[r2SCAN+rVV10] Zr2Ni3 [No. 64]: unit cell volume (20 atoms) = 300.8 Å³